- La2ZnSe4 [P21/m]: HSE calculated minimum direct energy gap 1.18 eV, calculated energy gap including spin-orbit interaction 0.86 eV [experiment: La2ZnSe4 (phase not stated): band gap = 1.86 eV]
- Cu2HfBr6 [R-3]: HSE calculated minimum direct energy gap 3.24 eV, calculated energy gap including spin-orbit interaction 2.81 eV, calculated direct gap Eg,dir with spin-orbit coupling included 3.22 eV
- Ca2LuSbO6 [C2/m]: HSE calculated minimum direct energy gap 5.64 eV, calculated energy gap including spin-orbit interaction 5.52 eV, calculated direct gap Eg,dir with spin-orbit coupling included 5.63 eV
- MnTe6O13 [R-3]: HSE calculated minimum direct energy gap 3.55 eV, calculated energy gap including spin-orbit interaction 3.47 eV
- Li2CeCu2S4 [C2/m]: HSE calculated minimum direct energy gap 1.50 eV, calculated energy gap including spin-orbit interaction 1.31 eV, calculated direct gap Eg,dir with spin-orbit coupling included 1.44 eV
- BiAlO3 [Pmc21]: HSE calculated minimum direct energy gap 4.02 eV, calculated energy gap including spin-orbit interaction 3.27 eV, calculated direct gap Eg,dir with spin-orbit coupling included 3.68 eV
- K2PdAs2 [Cmcm]: HSE calculated minimum direct energy gap 1.59 eV, calculated energy gap including spin-orbit interaction 1.53 eV
- Na3Li3MgCl8 [R-3m]: HSE calculated minimum direct energy gap 6.95 eV, calculated energy gap including spin-orbit interaction 6.91 eV
- Ba2MgAl2As4 [C2/m]: r²SCAN+rVV10 calculated minimum direct energy gap 0.87 eV